Simulation summary

We ran r2SCAN+rVV10 on lanthanum yttrium antimonide (LaY4Sb5) in Immm and found that its L* is 68, its a* coordinate in CIELAB color space is 0.00, its b* value is 1 and its C*ab is 1.
When the La-Ni-Cu compound La2NiCu in Amm2 is calculated with r²SCAN, the L* is 80, the a* coordinate in CIELAB color space is 2, the b* value is 3 and the C*ab is 3.
When vanadium molybdenum boride (VMoB4) in Immm is calculated with r²SCAN, the L* is 85, the a* coordinate in CIELAB color space is 2, the b* value is 12 and the C*ab is 12.
We ran r2SCAN+rVV10 on lanthanum bismuth selenide (LaBiSe) in I4/mmm and found that its L* is 66, its a* coordinate in CIELAB color space is 2, its b* value is 3 and its C*ab is 3.